Crystal; Symmetry; Theory; Result
LaRuRh; Imma; DFT-HSE06; cell volume (Z = 4) 224.2 Å³
Ca3Al; Pnma; DFT-r2SCAN; "cell volume V 559.5 Å³; number of formula units Z 4"
Na2PbZnF8; Cmmm; DFT-r2SCAN; "unit cell volume 338.4 Å³; number of formula units Z 2"
TaCoSi; R-3m; DFT (LDA); "cell volume (hexagonal axes) 262.6 Å³; number of formula units Z 6"
BiNbSe4; Cmmm; DFT-PBE; unit cell volume (12 atoms) 349.5 Å³
SrMg6In2; P4/mmm; DFT-PBEsol; "cell volume 228.3 Å³; number of formula units Z 1"
hexagonal Ti3Sn; -; DFT-PBEsol; volume of the conventional unit cell (Z = 2) 138.7 Å³
RbLiS; P-6m2; SCAN+rVV10; "unit cell volume (Z = 1) 73.51 Å³; volume per atom 24.50 Å³"